Task: estimate the DFT (r2SCAN) result for orthorhombic HfMn₃Ti₂V₆ [No. 71] ((001)-plane biaxial strain: -3.6%, cell clamped out of plane).
Answer: D(E) averaged from about 0.4 eV below to about 0.4 eV above EF 0.921 states/eV per atom, E_strain 51.19 meV/atom and mean in-plane stress σ∥ (positive = tensile) -18.12 GPa

Task: estimate the DFT (r2SCAN) result for tetragonal Cu₄MgTiZn₂ [No. 123] (remark: metallic, and in good metals electrons carry most of the heat).
Answer: B/G 2.56, vl 5.03 km/s, shear wave velocity 2.55 km/s, Debye velocity 2.86 km/s, characteristic Debye temperature Θ 358 K and lower limit of lattice thermal conductivity 1.0 W/m·K

Task: estimate the r2SCAN+DMFT at 600 K with a fixed double counting, paramagnetic result for tetragonal CCoY [No. 131] (double counting: fixed, kelvin: 600).
Answer: energy gap from paramagnetic DMFT 0.0 eV
Experiment gives CCoY (P42/mmc) a band gap of 0 eV (a metal, no gap).

Task: estimate the DFT (r2SCAN) result for a neutral vacancy on the Ti sublattice (VTi) in orthorhombic CoSiTi [No. 62] (under titanium-rich conditions).
Answer: unrelaxed defect formation energy 4.13 eV and total magnetic moment change ΔM -3.8 μ_B

Task: estimate the DFT (r2SCAN) result for cubic NaO₃W [No. 221].
Answer: computed band gap in the presence of spin-orbit coupling 0.00 eV

Q: What does hybrid DFT (HSE06) give for the (101) surface plane of tetragonal IrRhTi₄ [No. 123] (film 11.6 angstroms in thickness)?
A: The D(E) averaged from about 0.2 eV below to about 0.2 eV above EF is 0.562 states/eV per atom.

Task: estimate the DFT (r2SCAN) result for Ga2Ge2O7 [C2/m].
Answer: Ga 4s orbital occupancy per atom 0.5, DOS-weighted average of E − E_VBM over occupied Ga 4s states -5.75 eV, Ga 4p orbital occupancy per atom 0.7, DOS-weighted average of E − E_VBM over occupied Ga 4p states -3.48 eV, Ge 4s orbital occupancy per atom 0.5 and DOS-weighted average of E − E_VBM over occupied Ge 4s states -7.36 eV

Task: estimate the DFT (r2SCAN) result for hexagonal ordered Cu₅Al₀.₅In₀.₅ [No. 189] ((0001)-plane biaxial strain: +2%).
Answer: D(E) averaged from about 0.4 eV below to about 0.4 eV above EF 0.278 states/eV per atom, E_strain 7.774 meV/atom and mean in-plane stress σ∥ (positive = tensile) 5.119 GPa

Q: What does r2SCAN+rVV10 give for a-(Nb₂O₅)₀.₂₂₂(Ta₂O₅)₀.₀₄₄(TeO₂)₀.₇₃₄ (remark: a learned potential made the glass)?
A: The cv (harmonic, 500 K) is 0.462 J g⁻¹ K⁻¹ and the cv (harmonic, 600 K) is 0.478 J g⁻¹ K⁻¹.

Q: What does r2SCAN+rVV10 give for orthorhombic As₂Rb₂Sn [No. 72]?
A: The incompressibility is 21 GPa.

Q: What does r2SCAN with HSE06 band edges give for Ga on Li's site in K2LiGaF6 [Fm-3m] (remark: further charges may be stable)?
A: The E_ZPL (hole capture, initial charge 0) is 5.72 eV, the relaxation energy E_rel (hole capture, initial charge 0) is 2.10 eV, the average vibrational quantum for hole capture by a center of charge 0 is 57 meV, the lower limit of the Huang-Rhys parameter for hole capture at q = 0 is 37.1 and the Eem (radiative h⁺ capture, initial charge 0) is 3.61 eV.

Q: What does DFT (PBEsol) give for tetragonal Pt₃ReSi₄Y₂ [No. 115]?
A: The lowest optical phonon frequency at Γ (imaginary shown as negative) is 63.58 cm^-1.